SrAl₂SiO₆ (C2/c) | HSE06 | theoretical electronic band gap: 5.67 eV
La₂Cu₂GeSi (P6̄m2) | r2SCAN | theoretical electronic band gap: 0.00 eV
niobium vanadium sulfide (Nb₃VS₁₀) (Pm) | HSE06 | theoretical electronic band gap: 1.44 eV
sodium magnesium mercury fluoride (Na₂MgHgF₆) (R3) | AK13 | theoretical electronic band gap: 4.36 eV
Ir4CuAl3 (P4/mmm) | HSE06 | theoretical electronic band gap: 0.00 eV
Tl3BeCl5 (I4/mcm) | HSE06 | theoretical electronic band gap: 4.45 eV
Sn2GeSi (I-42d) | r2SCAN | theoretical electronic band gap: 0.31 eV
CsUZrTe5 (Pmma) | HSE06 | theoretical electronic band gap: 0.00 eV
tungsten iridium oxide (WIrO₄) (Cmmm) | HSE06 | theoretical electronic band gap: 0.00 eV
Rb₂SiSb₂ (Ibam), (010)-plane biaxial strain: -0.5% | DD-r2SCANH | theoretical electronic band gap: 1.54 eV
Nb₅Si₃B (P6₃/mcm) | r2SCAN | theoretical electronic band gap: 0.00 eV
K2LiVO4 (Cmc21) | GW (G₀W₀@r2SCAN) | theoretical electronic band gap: 6.99 eV
mercury zinc selenide (HgZnSe₂) (Cm), (010) face, t_film = 6.2 Å | HSE06 | theoretical electronic band gap: 2.00 eV
K₃NiBrF₆ (P4/mbm) | r2SCAN+U | theoretical electronic band gap: 1.33 eV
ScPdAuSn intermetallic (F4̄3m) | HSE06 | theoretical electronic band gap: 0.00 eV
copper manganese telluride (Cu₂Mn₃Te₄) (I4̄2m) | HSE06 | theoretical electronic band gap: 1.92 eV
La₂PdPtZn₄ intermetallic (Amm2) | r2SCAN | theoretical electronic band gap: 0.00 eV
cadmium zinc phosphide (CdZn₇P₁₆) (C2) | r2SCAN+rVV10 | theoretical electronic band gap: 1.42 eV
rubidium copper chromium sulfide (RbCu₂CrS₄) (Ama2) | HSE06 | theoretical electronic band gap: 0.00 eV
cesium chromium oxide (Cs₆Cr₂O₇) (P2₁/c) | HSE06 | theoretical electronic band gap: 3.42 eV
NbSe₂I₂ (C2/m) | HSE06 | theoretical electronic band gap: 1.79 eV
niobium manganese iron germanide (NbMnFeGe) (F4̄3m) | HSE06 | theoretical electronic band gap: 0.00 eV
PtTeSe₄ (C2/m) | HSE06 | theoretical electronic band gap: 0.43 eV
BaSr₃In₂O₆Cl₂ (Cmm2) | r2SCAN+rVV10 | theoretical electronic band gap: 2.86 eV